DFT results

HSE06 hybrid DFT predicts that Ho on Pd's site in BaPdTeO6 (P312) (remark: further charges may be stable; 4f levels left out) has a (−/0) charge transition level above the VBM of 0.67 eV and a (−/0) charge transition level below the CBM of 2.64 eV.